Calculations on NaPtPuO6 (P-31c) with r²SCAN yield a unit cell volume of 244.6 Å³, a number of atoms in the cell of 18 and a volume per atom of 13.59 Å³.
Calculations on SrLaF5 (P4/mmm) with SevenNet-0+D3(BJ) (machine-learned potential) yield a unit cell volume of 101.4 Å³ and a number of formula units Z of 1.
With PET-OMat-S (machine-learned potential), we obtain for Au3TaSeS3 (R3m) a unit cell volume (hexagonal axes) of 671.5 Å³ and a number of atoms in the cell of 24.
With HSE06, we obtain for Sc2RuIr (P4/mmm) a unit cell volume (4 atoms) of 65.15 Å³ and a volume per atom of 16.29 Å³.
With r²SCAN, we obtain for ScAlGe (P-62m) a unit cell volume (9 atoms) of 160.4 Å³.
Calculations on Hf2Ir2BiSb (P-4m2) with r²SCAN-L yield a cell volume of 129.5 Å³, a number of atoms in the cell of 6 and a volume per atom of 21.59 Å³.
With r²SCAN, we obtain for CsKHfO3 (Pnma) a unit-cell volume (24 atoms) of 468.2 Å³.
Calculations on Mg2ZnS3 (Cc) with r²SCAN yield a cell volume V (24 atoms) of 518.9 Å³.